| formula | symmetry | method | result |
|---|---|---|---|
| BaNi2Sn2 | C2/m | r2SCAN | energy above the convex hull 30 meV per atom; cohesive energy 3.99 eV per atom; DOS(E_F) 0.52 per eV per atom; bare Sommerfeld coefficient 6.20 mJ/(mol K²); density 7.01 g cm⁻³; SOC-corrected formation energy -0.417 eV per atom |
| NbNi3Au2 | Cmmm | r2SCAN | energy above the convex hull 94 meV per atom; cohesive energy 4.63 eV per atom; DOS(E_F) 0.57 per eV per atom; bare Sommerfeld coefficient 7.98 mJ/(mol K²); density 13.21 g cm⁻³; SOC-corrected formation energy -0.119 eV per atom |
| MnFe2Ru | I4/mmm | r2SCAN | energy above the convex hull 107 meV per atom; cohesive energy 4.67 eV per atom; DOS(E_F) 0.84 per eV per atom; bare Sommerfeld coefficient 7.96 mJ/(mol K²); density 8.69 g cm⁻³ |
| FeNi6Zn2 | P-62m | r2SCAN | energy above the convex hull 121 meV per atom; cohesive energy 4.00 eV per atom; DOS(E_F) 0.65 per eV per atom; bare Sommerfeld coefficient 13.77 mJ/(mol K²); density 8.87 g cm⁻³ |
| Ba2Sr | Cm | r2SCAN | energy above the convex hull 0.0 meV per atom; cohesive energy 2.01 eV per atom; DOS(E_F) 0.42 per eV per atom; bare Sommerfeld coefficient 3.00 mJ/(mol K²); density 3.16 g cm⁻³ |
| MgPd3Zn2 | P4/mmm | r2SCAN | energy above the convex hull 8 meV per atom; cohesive energy 3.46 eV per atom; DOS(E_F) 0.22 per eV per atom; bare Sommerfeld coefficient 3.12 mJ/(mol K²); density 9.05 g cm⁻³ |
| Ni2HfGa | P63/mmc | r2SCAN | energy above the convex hull 0.0 meV per atom; cohesive energy 5.24 eV per atom; DOS(E_F) 0.56 per eV per atom; bare Sommerfeld coefficient 5.28 mJ/(mol K²); density 10.75 g cm⁻³; SOC-corrected formation energy -0.612 eV per atom |
| Hf2CoNi | Amm2 | r2SCAN | energy above the convex hull 64 meV per atom; cohesive energy 5.92 eV per atom; DOS(E_F) 0.63 per eV per atom; bare Sommerfeld coefficient 5.92 mJ/(mol K²); density 12.44 g cm⁻³; SOC-corrected formation energy -0.403 eV per atom |